First-principles data

crystal; symmetry; method; remark; result
HfCoZn; P21/m; DFT (PBEsol); -; "cell volume V 87.18 Å³; number of atoms in the cell 6"
K2(BF4)F; P2_1/c, No. 14; r2SCAN+rVV10; -; "cell volume V 453.8 Å³; number of atoms in the cell 32; volume per atom 14.18 Å³"
Ta3WC4; P2/m; SevenNet-l3i5 (machine-learned potential); -; "cell volume V 88.65 Å³; number of formula units Z 1"
Ga3NPAs; P3m1, No. 156; PET-OMat-S (machine-learned potential); -; "cell volume V 111.8 Å³; number of atoms in the cell 6; volume per atom 18.64 Å³"
In2Ga2PAs3; R3m, No. 160; DFT (PBE); -; "cell volume V (hexagonal axes) 621.5 Å³; number of formula units Z 3"
C5H7Br2N5; Pnma; r2SCAN+D3(BJ); -; "cell volume V (76 atoms) 881.6 Å³; volume per atom 11.60 Å³"
NbPt6Sn; P4/mmm; optB88-vdW; -; "cell volume V 132.2 Å³; number of atoms in the cell 8; volume per atom 16.53 Å³"
SnSi3O8; P3, No. 143; CHGNet 0.3.0 (machine-learned potential); -; "cell volume V 216.7 Å³; number of formula units Z 1"
NpPd5Al2; I4/mmm; DFT (r2SCAN); not the ground state; "cell volume V 256.8 Å³; number of atoms in the cell 16"
ordered HgSe0.5Te0.5; P3m1, No. 156; PET-MAD-S 1.6 (machine-learned potential); -; cell volume V (4 atoms) 130.8 Å³
RbPaAs2; R-3m, No. 166; r2SCAN+rVV10; -; "cell volume V (hexagonal axes) 372.2 Å³; number of formula units Z 3; volume per atom 31.02 Å³"
Be2Si2AsP3; C2; DFT (r2SCAN); -; "cell volume V 275.5 Å³; number of formula units Z 2"